First-principles data

orthorhombic AgCu<sub>2</sub>SbS<sub>4</sub> (space group Pmn2<sub>1</sub>) / optB86b-vdW / volume of the conventional unit cell 334.9 Å³ / number of formula units Z 2
tetragonal Fe<sub>2</sub>PCl (space group P-4m2) / DFT-PBE / volume of the conventional unit cell (Z = 1) 60.51 Å³ / volume per atom 15.13 Å³
1T-PdSe<sub>2</sub> / r2SCAN+D3(BJ)+SOC / volume of the conventional unit cell 59.44 Å³ / number of atoms in the cell 3
Zr2N2O (space group C2/m) / DFT-HSE06 / unit cell volume 291.7 Å³ / number of formula units Z 4
double perovskite La<sub>2</sub>MgPtO<sub>6</sub> / DFT-r2SCAN / unit cell volume 249.2 Å³ / number of atoms in the cell 20
triclinic Ta<sub>5</sub>Nb<sub>3</sub>AlGaGe<sub>2</sub> (space group P1) / PET-MAD-S 1.6 (machine-learned potential) / volume of the unit cell 202.2 Å³ / number of formula units Z 1
hexagonal NbNi<sub>6</sub>Ge (space group P-6m2) / SevenNet-l3i5 (machine-learned potential) / volume of the unit cell (8 atoms) 95.54 Å³ / volume per atom 11.94 Å³
tetragonal NaAlTe<sub>2</sub> (space group I4/mcm) / PET-OMat-S+D3(BJ) (machine-learned potential) / volume of the unit cell 439.7 Å³ / number of formula units Z 4
monoclinic V<sub>5</sub>C<sub>2</sub> (space group C2/c) / DFT-r2SCAN / unit-cell volume (28 atoms) 296.0 Å³
orthorhombic Ag<sub>5</sub>InGa<sub>2</sub> (space group Immm) / DFT-r2SCAN / unit cell volume 286.2 Å³ / number of atoms in the cell 16 / volume per atom 17.89 Å³
SrLa3VO8 (space group Cmcm) / DFT-r2SCAN / unit cell volume 843.4 Å³ / number of atoms in the cell 52
orthorhombic ScInTe<sub>2</sub>H<sub>2</sub> (space group Pmm2) / SevenNet-l3i5 (machine-learned potential) (remark: doubtful: it relaxed to a cell whose proportions differ from the given one's by over 8%) / conventional cell volume (6 atoms) 119.3 Å³
tetragonal LaBiTh<sub>2</sub>O<sub>4</sub> (space group P4/mmm) / DFT-HSE06 / volume of the unit cell 152.7 Å³ / number of atoms in the cell 8
LiY (space group P-3) / DFT-r2SCAN / unit cell volume (72 atoms) 1982 Å³
tetragonal ThRuC (space group P4<sub>2</sub>/mmc) / DFT-PBE / conventional cell volume (Z = 2) 108.5 Å³ / volume per atom 18.08 Å³
trigonal ScRh<sub>3</sub>Sn<sub>2</sub> (space group P-3m1) / DFT-r2SCAN / unit cell volume 100.3 Å³ / number of formula units Z 1 / volume per atom 16.71 Å³